DFT results

Pt3Co (Cmmm) was studied in PET-OMat-S (machine-learned potential), where its conventional cell volume (8 atoms) equals 117.2 Å³.
LuGa3 (Pm-3m) was studied in LAK, where its conventional cell volume (4 atoms) equals 75.11 Å³.